Simulation summary

C13H9CoNO5 (C2/c) was studied in r²SCAN+rVV10, where its vibrational free energy at 50 K equals 191 meV per atom, its vibrational free energy at 100 K equals 190 meV per atom, its vibrational free energy at 200 K equals 184 meV per atom, its vibrational free energy at 298 K equals 175 meV per atom, its vibrational free energy at 600 K equals 127 meV per atom and its vibrational free energy at 1000 K equals 24 meV per atom.
Hf2Si (P-62m) was studied in DFT (r2SCAN), where its average Bader volume of Hf equals 16.6 Å3 and its average Bader volume of Si equals 23.4 Å3.
Within hybrid DFT (HSE06), SeS (P212121) is found to have a computed E_gap of 2.1 eV.
Within r²SCAN+rVV10 with HSE06 band edges, a substitutional F impurity at the Te site in Ca5MgTe6 (C2/m) (on the 4i (0.26, 0, 0.74) site) is found to have a number of unpaired spins in charge state +1 of 0.00, a number of unpaired spins in charge state 0 of 1 and a number of unpaired spins in charge state -1 of 0.00.
TlAsO3 (R-3) was studied in r²SCAN+rVV10, where its effective mass of conduction electrons within the a–b plane equals 0.64 m0 and its electron effective mass along c equals 3.9 m0.
Within r²SCAN + spin-orbit coupling, V2MnPd6 (C2/m) is found to have an anisotropy constant K of 0.16 MJ/m³ and an E_MAE of 0.045 meV per magnetic atom.
Within DFT (r2SCAN), the XPS B 1s signal of AlB2 (P6/mmm) (reference: ZrB2, in space group 191) is found to have a core-level binding energy referenced to the Fermi level of 187.97 eV, a core-electron binding energy shift (ΔCEBE) of 0.07 eV, an initial-state term of the binding energy shift ΔE_B of 0.13 eV and a screening contribution to the core-level shift of -0.05 eV.
BaAu2Ga (Pnma) was studied in DFT (r2SCAN), where its V/N equals 24 Å³ per atom.
TiTaB4 (P6/mmm) was studied in DFT (r2SCAN), where its R(450 nm) equals 46 %, its R(550 nm) equals 52 %, its R(633 nm) equals 59 % and its R(650 nm) equals 59 %.
FeIr3 (Pm-3m) was studied in DFT (r2SCAN), where its L* value equals 90, its CIELAB a* equals -2, its CIELAB b* equals 1 and its chroma (C*_ab) equals 2.
Co5Ga4Al (P4/mmm) (+0.75% uniaxial strain along [110]) was studied in r²SCAN+rVV10, where its ΔE vs. the undeformed cell equals 0.612 meV per atom and its uniaxial stress (tension positive) equals 2.118 GPa.
CdGa4Bi4S (R3m) was studied in r²SCAN+rVV10 (remark: without scattering by electrons; metallic, and in good metals electrons carry most of the heat; the lattice part leaves out scattering by electrons, so may be too high), where its r2SCAN-BTE κ_l ∥ a at 300 K equals 8.11 W m⁻¹ K⁻¹, its BTE-calculated b-direction phonon thermal conductivity κ_ph at 300 K in r2SCAN equals 8.11 W m⁻¹ K⁻¹, its lattice contribution to the c-axis thermal conductivity at 300 K from Boltzmann transport theory at the r2SCAN level equals 5.68 W m⁻¹ K⁻¹, its average lattice thermal conductivity κ_L at 300 K without isotope scattering (Boltzmann transport equation, r2SCAN) equals 7.34 W m⁻¹ K⁻¹ and its lattice thermal conductivity along the most conductive direction at 300 K (BTE, r2SCAN) equals 8.11 W m⁻¹ K⁻¹.
Within r²SCAN+U shifted to the HSE06 gap, Ni3Se4O10Cl2 (C2/m) is found to have a n_∞ of 1.93, an electronic dielectric constant of 3.73, a n at 589 nm of 1.97, a long-wavelength Δn of 0.179, an optical birefringence at 589 nm of 0.198 and an Abbe value of 31.
Within hybrid DFT (HSE06), a vacancy–Nb defect pair (Vac_{Ti}–Nb_{Ti}) in anatase TiO2 (I41/amd) (remark: the host may rearrange around Nb_Ti–v_Ti(0); the host may rearrange around v_Ti(0)) is found to have a pair binding energy (energy released on pairing) for neutral defects of 1.96 eV.
Within DFT (r2SCAN), Chevrel-phase YMo6S8 (R-3) is found to have a vibrational free energy at 50 K of 45 meV per atom, a vibrational free energy at 100 K of 42 meV per atom, a vibrational free energy at 200 K of 29 meV per atom, a vibrational free energy at 298 K of 7 meV per atom, a vibrational free energy at 600 K of -102 meV per atom and a vibrational free energy at 1000 K of -304 meV per atom.
Within r²SCAN and r²SCAN+rVV10, Ba2Zr3S8 (C2/m) is found to have a highest polar LO phonon frequency of 374 cm^-1.